Simulation summary

r²SCAN gives the (100) surface of Ni2AlO4 (Fd-3m) (ending in Ni2O4 over Al and, on the other side, ending in Al over Ni2O4) an averaged surface energy E_surf of 1.25 J m-2 and a directionally averaged mean tensile surface stress f of -0.2 N/m. r²SCAN predicts that a (101)-oriented surface of Mn-Pt-Zn compound MnPt4Zn3 (I4/mmm, tetragonal) (terminated by Zn over Pt, Zn, Pt and Mn and, on the other side, terminated by Pt over Zn, Pt and Mn) has an averaged surface energy E_surf of 1.94 J m-2 and a directionally averaged mean tensile surface stress f of 1.7 N/m.